LiF (space group No. 194), partner: Li(001), face: (1 0 0)
functional: DFT-PBEsol
interfacial work of adhesion Wa to (001)-oriented lithium, computed with the PBEsol functional: 0.33 J m-2